DFT results

* Mg3Pd2In in P4/mmm: r²SCAN hull distance 1 meV per atom, cohesive energy per atom 3.17 eV/atom, electronic density of states at the Fermi level N(E_F) 0.33 per eV per atom, unrenormalized Sommerfeld coefficient γ_0 4.68 mJ/(mol K²), ρ 6.19 g cm⁻³
* Zr8CuAl2 in P4/mmm: r²SCAN hull distance 93 meV per atom, cohesive energy per atom 5.31 eV/atom, electronic density of states at the Fermi level N(E_F) 0.67 per eV per atom, unrenormalized Sommerfeld coefficient γ_0 17.4 mJ/(mol K²), ρ 6.07 g cm⁻³
* Nb8Ru in I4/mmm: r²SCAN hull distance 0.0 meV per atom, cohesive energy per atom 6.55 eV/atom, electronic density of states at the Fermi level N(E_F) 0.91 per eV per atom, unrenormalized Sommerfeld coefficient γ_0 19.35 mJ/(mol K²), ρ 8.94 g cm⁻³
* Ag5In2 in Cccm: r²SCAN hull distance 22 meV per atom, cohesive energy per atom 2.77 eV/atom, electronic density of states at the Fermi level N(E_F) 0.31 per eV per atom, unrenormalized Sommerfeld coefficient γ_0 5.04 mJ/(mol K²), ρ 9.52 g cm⁻³